First-principles data

vdW-DF3-opt1 gives BaAsO<sub>3</sub> [R3m] a unit-cell volume (hexagonal axes) of 524.4 Å³ and a number of formula units Z of 6.
PET-MAD-S 1.6 (machine-learned potential) predicts that In<sub>4</sub>AlGaPAs<sub>5</sub> [Cm] has a unit cell volume of 624.0 Å³ and a number of formula units Z of 2.
r²SCAN+D3(BJ) predicts that HfVI6 [C2/m] has a volume of the unit cell of 604.6 Å³ and a number of atoms in the cell of 16.
r²SCAN+U gives Sr<sub>6</sub>PbFe<sub>4</sub>O<sub>10</sub>Br<sub>4</sub>Cl<sub>2</sub> [P-4m2] a unit cell volume of 521.1 Å³ and a number of formula units Z of 1.
r²SCAN+rVV10 gives Bi2MgI2 [P-3m1] a unit-cell volume (Z = 1) of 184.7 Å³ and a volume per atom of 36.93 Å³.
r2SCAN predicts that SnGeCO<sub>6</sub> [P312] has a unit-cell volume (Z = 1) of 81.00 Å³.
PBE gives SrPd<sub>5</sub> [P6/mmm] a unit-cell volume (6 atoms) of 114.5 Å³ and a volume per atom of 19.08 Å³.
SevenNet-l3i5 (machine-learned potential) predicts that rock-salt LaN [Fm-3m] has a volume of the unit cell (8 atoms) of 149.5 Å³ and a volume per atom of 18.69 Å³.